Simulation summary

Li2Mg2Hg3Al2S9 (Cm); r2SCAN+rVV10; shear modulus: 18 GPa; Young's modulus: 49 GPa
InMo3Se3 (No. 176); r2SCAN+rVV10; shear modulus: 24.8 GPa; Young's modulus: 63.0 GPa; Poisson ratio: 0.27; density: 6.92 g/cm³; hydrostatic bulk modulus: 34.8 GPa; universal anisotropy index: 3.7
petříčekite (CuSe2); DFT (r2SCAN); shear modulus: 27.1 GPa; Young's modulus: 72.4 GPa; Poisson ratio: 0.33; density: 6.26 g/cm³; hydrostatic bulk modulus: 71.9 GPa; universal anisotropy index: 0.71
CoNiCu (No. 164); DFT (PBEsol); shear modulus: 93 GPa; Young's modulus: 244 GPa